Calculated properties

orthorhombic C7H9N (Fdd2, orthorhombic) by PET-OMat-S+D3(BJ) (machine-learned potential) → volume of the conventional unit cell (136 atoms) 1220 Å³
trigonal Sr5Ta4O15 (P-3c1, trigonal) by r2SCAN → volume of the conventional unit cell 641.3 Å³, number of formula units Z 2
ScInY2N4 (C2/m) by PET-OMat-S (machine-learned potential) → volume of the conventional unit cell (16 atoms) 216.0 Å³
hexagonal Sc3FeAl3Si2 (P-62m, hexagonal) by PBE → volume of the conventional unit cell 150.1 Å³, number of atoms in the cell 9, volume per atom 16.68 Å³
tetragonal Pt4AgCuIn2 (P4/mmm, tetragonal) by MACE-MPA-0 (machine-learned potential) → volume of the conventional unit cell 131.9 Å³, number of formula units Z 1
rhombohedral LaYNi7 (R3m, rhombohedral) by PBEsol → volume of the conventional unit cell (hexagonal axes, 54 atoms) 753.2 Å³
cubic ordered Cd0.25Zn0.75Se (P-43m, cubic) by r2SCAN → volume of the conventional unit cell (8 atoms) 193.4 Å³, volume per atom 24.18 Å³
AgF2 (Immm) by r2SCAN+rVV10 → volume of the conventional unit cell (Z = 2) 81.60 Å³
orthorhombic ordered Cd0.2Mg0.8S0.2Se0.8 (Imm2, orthorhombic) by PET-MAD-S 1.6 (machine-learned potential) → volume of the conventional unit cell (20 atoms) 521.5 Å³
Ga3AlP4 (R3m) by PET-MAD-S 1.6 (machine-learned potential) → volume of the conventional unit cell (hexagonal axes, 24 atoms) 487.1 Å³
LiSbS (P21/m) by HSE06 → volume of the conventional unit cell 140.4 Å³, number of formula units Z 2
orthorhombic AlB3N4 (Imm2, orthorhombic) by PBE+D3(BJ) → volume of the conventional unit cell (Z = 2) 157.9 Å³
monoclinic ordered Cd0.5Mg0.5S0.5Se0.5 (Cm, monoclinic) by PET-OMat-S (machine-learned potential) → volume of the conventional unit cell (24 atoms) 635.1 Å³
hexagonal MoSSe (P63mc, hexagonal) by PET-MAD-S 1.6+D3(BJ) (machine-learned potential) → volume of the conventional unit cell 114.9 Å³, number of formula units Z 2
hexagonal KMgCO3F (P-6m2, hexagonal) by CHGNet 0.3.0 (machine-learned potential) → volume of the conventional unit cell 89.52 Å³, number of formula units Z 1
HfTiCN (P2/m) by PBEsol → volume of the conventional unit cell 85.85 Å³, number of atoms in the cell 8
Ba2TiOF6 (Cc) by PET-OMat-S (machine-learned potential) → volume of the conventional unit cell (Z = 4) 646.5 Å³
hexagonal Ba4CuAu3 (P-6m2, hexagonal) by r2SCAN+SOC → volume of the conventional unit cell (Z = 1) 319.7 Å³
tetragonal LuTiN2 (P4/mmm, tetragonal) by MACE-MPA-0 (machine-learned potential) → volume of the conventional unit cell (Z = 1) 45.81 Å³
tetragonal La5Tl3 (I4/mcm, tetragonal) by r2SCAN → volume of the conventional unit cell 1065 Å³, number of formula units Z 4
BaSr3Mg2AsP3 (Cm) by mBEEF → volume of the conventional unit cell 569.2 Å³, number of formula units Z 2
orthorhombic Li8TiSnO8 (Amm2, orthorhombic) by LDA+U → volume of the conventional unit cell 359.0 Å³, number of atoms in the cell 36
Ag2SnTeO6 (R3) by PBEsol → volume of the conventional unit cell (hexagonal axes) 410.7 Å³, number of formula units Z 3
hexagonal FeRhGe (P-62m, hexagonal) by PBEsol → volume of the conventional unit cell (Z = 3) 124.3 Å³, volume per atom 13.81 Å³